PET-OMat-S (machine-learned potential) predicts that Ag1 Al5 Mo1 Ti1 (P4/mmm) has a unit cell volume of 126.2 Å³ and a number of formula units Z of 1.
r2SCAN+rVV10 predicts that Ag8Au3 (C2/m) has a unit cell volume of 374.0 Å³ and a number of atoms in the cell of 22.